iron aluminum selenide (Fe<sub>2</sub>Al<sub>2</sub>Se<sub>5</sub>) (No. 164) by r²SCAN+rVV10 -> exfoliation energy 15.7 meV/Å², exfoliation energy without the dispersion term 2.59 meV/Å²
neptunium selenide (NpSe<sub>3</sub>) (No. 11) by r²SCAN+rVV10 -> exfoliation energy 18.6 meV/Å², exfoliation energy 54 meV/atom, layer states at Fermi level 0.11 per eV per atom, layer band overlap 0.09 eV
tantalum telluride (Ta<sub>2</sub>Te) (No. 129) by r²SCAN+rVV10 -> exfoliation energy 32.8 meV/Å²
indium chromium telluride (In<sub>2</sub>CrTe<sub>4</sub>) (No. 164) by r²SCAN+rVV10 -> exfoliation energy 16.2 meV/Å², exfoliation energy 37 meV/atom, layer states at Fermi level 0.22 per eV per atom, layer work function 3.93 eV
InYSeS (No. 160) by r²SCAN+rVV10 -> exfoliation energy 30.6 meV/Å², exfoliation energy 108 meV/atom, exfoliation energy without relaxing the layer 48.4 meV/Å², exfoliation energy from a better stacking 34.1 meV/Å²
gallium aluminum selenide (GaAlSe<sub>3</sub>) (No. 36) by r²SCAN+rVV10 -> exfoliation energy 17.2 meV/Å², exfoliation energy 40 meV/atom, layer ionisation energy 6.44 eV, layer electron affinity 3.95 eV
manganese vanadium iodide (Mn<sub>2</sub>VI<sub>6</sub>) (No. 12) by r²SCAN+U+rVV10 -> exfoliation energy 13.0 meV/Å², exfoliation energy 64 meV/atom, layer ionisation energy 5.77 eV
SrP<sub>2</sub>F<sub>12</sub> (No. 115) by r²SCAN+rVV10 -> exfoliation energy 9.4 meV/Å², exfoliation energy 18 meV/atom, layer ionisation energy 10.92 eV, layer electron affinity 1.94 eV, layer thickness between outermost nuclei 7.01 Å
Pb(OH)Cl (C2/m) by r²SCAN+rVV10 -> exfoliation energy 29.4 meV/Å², exfoliation energy 79 meV/atom, layer ionisation energy 6.17 eV, layer electron affinity 2.20 eV